{"formula": "rock-salt barium monosulfide", "sg": "No. 225", "xc": "vdW-DF2", "conventional cell volume [Å³]": 279.5, "number of atoms in the cell": 8, "volume per atom [Å³]": 34.94}
{"formula": "Pb2TiSiO6", "sg": "P4/mmm", "xc": "DFT-PBEsol", "conventional cell volume (Z = 1) [Å³]": 111.7}
{"formula": "Ba2Hf2P3F3", "sg": "P-6m2", "xc": "DFT-PBEsol", "conventional cell volume (10 atoms) [Å³]": 219.2}
{"formula": "cementite (Fe3C)", "sg": "Pnma", "xc": "optB86b-vdW", "conventional cell volume [Å³]": 148.0, "number of atoms in the cell": 16}
{"formula": "HfWCSn", "sg": "No. 160", "xc": "MACE-MPA-0 (machine-learned potential)", "conventional cell volume (hexagonal axes) [Å³]": 191.7, "number of formula units Z": 3}
{"formula": "YRuPdGe2", "sg": "I-4m2", "xc": "DFT (r2SCAN)", "conventional cell volume [Å³]": 176.8, "number of atoms in the cell": 10, "volume per atom [Å³]": 17.68}
{"formula": "SnPbSi6", "sg": "No. 111", "xc": "DFT-PBEsol", "conventional cell volume [Å³]": 192.4, "number of atoms in the cell": 8, "volume per atom [Å³]": 24.05}
{"formula": "vacancy-ordered double perovskite Cs2SnCl6", "sg": "Fm-3m", "xc": "WC", "conventional cell volume (36 atoms) [Å³]": 1122}
{"formula": "H2As2ZrO6", "sg": "P-3m1", "xc": "r2SCAN+D3(BJ)", "conventional cell volume [Å³]": 147.2, "number of formula units Z": 1}
{"formula": "lutetium orthotantalate", "sg": "No. 65", "xc": "DFT-PBE", "conventional cell volume [Å³]": 155.6, "number of formula units Z": 2, "volume per atom [Å³]": 12.97}
{"formula": "ThCr2Si2-type BaRu2As2", "xc": "rSCAN", "conventional cell volume (10 atoms) [Å³]": 214.9}
{"formula": "Mg5BeNiO8", "sg": "No. 71", "xc": "DFT-PBEsol", "conventional cell volume [Å³]": 275.7, "number of atoms in the cell": 30}
{"formula": "MgGa2SiN4", "sg": "I-42m", "xc": "PET-OMAD-S (machine-learned potential)", "conventional cell volume (16 atoms) [Å³]": 176.0}
{"formula": "ordered Si0.5Ge0.5", "sg": "No. 8", "xc": "DFT (r2SCAN)", "conventional cell volume (12 atoms) [Å³]": 256.9}
{"formula": "TiGeO4", "sg": "No. 65", "xc": "DFT (r2SCAN)", "conventional cell volume (12 atoms) [Å³]": 119.1}
{"formula": "ordered Si0.5Ge0.5O2", "sg": "No. 113", "xc": "MACE-MPA-0+D3(BJ) (machine-learned potential)", "conventional cell volume (12 atoms) [Å³]": 104.6}